First-principles data

* Ba₆Bi₄O (P4/mnc, No. 128): HSE06 sizes of the largest moments within atomic spheres (Bi) 0.19 μB
* Eu₂CrSnO₆ (Fm-3m, No. 225): HSE06 sizes of the largest moments within atomic spheres (Eu) 6.48 μB, sizes of the largest moments within atomic spheres (Cr) 2.38 μB
* CeSbOSe₂ (P2₁/m, No. 11): HSE06 sizes of the largest moments within atomic spheres (Ce) 0.93 μB
* Co₂FeSnO₆ (R3, No. 146): HSE06 sizes of the largest moments within atomic spheres (Fe) 4.02 μB, sizes of the largest moments within atomic spheres (Co) 2.56 μB
* Fe₂ScCl₈ (Cm, No. 8): HSE06 sizes of the largest moments within atomic spheres (Fe) 3.89 μB, sizes of the largest moments within atomic spheres (Cl) 0.21 μB
* Na₂UMoO₆ (P2₁/c, No. 14): HSE06 sizes of the largest moments within atomic spheres (Mo) 1.02 μB, sizes of the largest moments within atomic spheres (U) 0.18 μB
* Ra₂YV₃O₈ (Cmmm, No. 65): HSE06 sizes of the largest moments within atomic spheres (V) 1.49 μB
* Li₂HgRhF₈ (Cmmm, No. 65): HSE06 sizes of the largest moments within atomic spheres (Rh) 0.60 μB